First-principles data

Crystal, Space group, Functional, Volume of the conventional unit cell [Å³], Number of formula units Z, Volume per atom [Å³]
Ra₂ScGaO₅, P6̄m2, r2SCAN, 313.6, 2, 17.42